When Al$_3$InBAs$_5$ (Cm) is calculated with r²SCANh, the calculated band gap is 1.4 eV.
We ran r²SCAN+rVV10 on C10H8I3InO2 (P-1) and found that its calculated band gap is 2.2 eV.
We ran r²SCAN+rVV10 shifted to the HSE06 gap on Cs3PaPu3Se8 (R-3m) and found that its refractive index at long wavelengths is 2.25, its electronic permittivity is 5.06, its refractive index at 589 nm is 2.23, its birefringence at long wavelengths is 0.261, its birefringence at 589 nm is 0.114 and its onset of direct absorption at 1 per μm is 1.84 eV.
When zinc-blende BeTe is calculated with DFT (PBE), the lattice constant a is 5.675 Å. Experimentally, it has a = 5.63 Å (zincblende).